Task: estimate the r2SCAN+U result for triclinic NbV5(PO4)6 in #1.
Answer: site moments (Nb) 0.03 μB

Task: estimate the r2SCAN+rVV10 result for rhombohedral K3Sc3UTe8 in #166.
Answer: site moments (U) 2.23 μB

Q: What does DFT (r2SCAN) give for Sc6PdSi2 in P-62m?
A: The site moments (Pd) is 0.09 μB and the site moments (Si) is -0.05 μB.

Task: estimate the DFT (r2SCAN) result for cubic CuNi5S8 in #216.
Answer: site moments (Cu) -0.05 μB

Q: What does r2SCAN+rVV10 give for trigonal Eu2SeBr2 in #164?
A: The site moments (Eu) is 6.86 μB and the site moments (Se) is -0.06 μB.

Q: What does r2SCAN+U give for Mg2ZnNpO6 in R3?
A: The site moments (Np) is 1.08 μB.

Task: estimate the r2SCAN+U result for monoclinic Na2BaNpCl8 in #10.
Answer: site moments (Np) 2.87 μB

Q: What does DFT (r2SCAN) give for tetragonal TaNi14In in #123?
A: The site moments (Ta) is -0.10 μB.

Q: What does DFT (r2SCAN) give for orthorhombic Ni2IrS4 in #74?
A: The site moments (Ir) is 0.09 μB.

Q: What does r2SCAN+rVV10 give for triclinic Cs2P in #2?
A: The site moments (P) is 0.10 μB.

Task: estimate the DFT (r2SCAN) result for BaLa2Ni in R3m.
Answer: site moments (Ba) -0.04 μB

Task: estimate the r2SCAN+U result for rhombohedral Ba2La2CoW2O12 in #166.
Answer: site moments (Co) 2.60 μB

Q: What does r2SCAN+U give for silver hollandite (AgMn4O8)?
A: The site moments (Mn) is 2.92 μB.

Task: estimate the r2SCAN+U result for MgVF6 in P-1.
Answer: site moments (V) 0.79 μB

Q: What does r2SCAN+U give for tetragonal K11Mn4O16 in #121?
A: The site moments (Mn) is 1.40 μB.

Q: What does DFT (r2SCAN) give for cubic Ti2MnFe in #225?
A: The site moments (Ti) is -0.98 μB, the site moments (Mn) is 2.65 μB and the site moments (Fe) is 2.18 μB.

Task: estimate the DFT (r2SCAN) result for triclinic Ag4PdF7 in #1.
Answer: site moments (Pd) 1.29 μB

Task: estimate the DFT (r2SCAN) result for Ba2Cu2SbO6 in C2/m.
Answer: site moments (Cu) 0.33 μB

Q: What does DFT (r2SCAN) give for rhombohedral Sc3FeCo8 in #160?
A: The site moments (Fe) is 3.19 μB.

Task: estimate the DFT (r2SCAN) result for Co5Ni2Ga in Amm2.
Answer: site moments (Ga) -0.05 μB

Task: estimate the r2SCAN+rVV10 result for trigonal ZrCl in #164.
Answer: site moments (Zr) 0.07 μB